Compound	Symmetry	Method	Result
trigonal NiMnS2O8	P-3m1, #164	DFT (PBEsol)	unit cell volume 136.7 Å³; number of atoms in the cell 12
rhombohedral Ti6CN6	R-3, #148	DFT (r2SCAN)	unit cell volume (hexagonal axes, 39 atoms) 393.1 Å³